Computed values

compound  space group  method  remark  conventional cell volume [Å³]  number of formula units Z
InNaO  P4/mmm  PBE  doubtful  52.65  1